## SrZn2Sb2 (P-3m1)
HSE06+SOC results
thermopower S (undoped, T = 300 K): -96 uV/K
thermopower S (undoped, T = 600 K): -92 uV/K
thermopower S (undoped, T = 900 K): -85 uV/K

## Be1 Ge1 P2 (I-42d, #122)
HSE06+SOC results
thermopower S (undoped, T = 900 K): 105 uV/K